monoclinic Li3Pm2TbSe6 [C2/m] by r2SCAN → average volume per atom 24.2 A^3/atom